Calculated properties

Within PBEsol+DMFT, TaNb2MoW12 (Fmmm) (remark: doubtful: the k-mesh, or the interpolation on it, may be too coarse) is found to have an electronic specific heat coefficient Cel/T of 15.02 mJ/(mol K²).
Within PBEsol+DMFT, Hf6IrCo (I4/mmm, tetragonal) is found to have an electronic specific heat coefficient Cel/T of 32.656 mJ/(mol K²).
Within PBEsol+DMFT, a (010)-oriented TiW2NbO8 surface (Imm2, orthorhombic) (t_film = 3.4 Å) is found to have an electronic specific heat coefficient Cel/T of 24.78 mJ/(mol K²).
Ti2GaC MAX phase (P63/mmc, hexagonal) (ε_[0001] = -1.2%, uniaxial) was studied in PBEsol+DMFT, where its electronic specific heat coefficient Cel/T equals 3.404 mJ/(mol K²).
hexagonal dichromium nitride (Cr2N) (ε_[1-100] = +1%, uniaxial) was studied in PBEsol+DMFT, where its electronic specific heat coefficient Cel/T equals 12.480 mJ/(mol K²).
Within PBEsol+DMFT, a (001)-oriented LiRuO3 surface (Pnma, orthorhombic) (t_film = 5.0 Å) is found to have an electronic specific heat coefficient Cel/T of 11.025 mJ/(mol K²).
The (001) surface of Pt2Ni (I41/amd) (11.4 Å film) was studied in PBEsol+DMFT, where its electronic specific heat coefficient Cel/T equals 27.201 mJ/(mol K²).
Within PBEsol+DMFT, D019 WCo3 (P63/mmc) is found to have an electronic specific heat coefficient Cel/T of 17.996 mJ/(mol K²).
VSn2PtSe8 (P3m1, trigonal) ([0001] axis strained by +1.6%, remaining dimensions unchanged) was studied in PBEsol+DMFT, where its electronic specific heat coefficient Cel/T equals 62.62 mJ/(mol K²).
BaLaRu2Ge2 (P4mm) was studied in PBEsol+DMFT, where its electronic specific heat coefficient Cel/T equals 8.754 mJ/(mol K²).
Within PBEsol+DMFT, NbMo2Si6 (C222, orthorhombic) is found to have an electronic specific heat coefficient Cel/T of 6.210 mJ/(mol K²).
Experimentally, VC (Fm-3m) has a Sommerfeld coefficient of 3.14 mJ/(mol K²) (nearly stoichiometric composition). VC (vanadium carbide) (Cmcm, orthorhombic) was studied in PBEsol+DMFT, where its electronic specific heat coefficient Cel/T equals 2.684 mJ/(mol K²).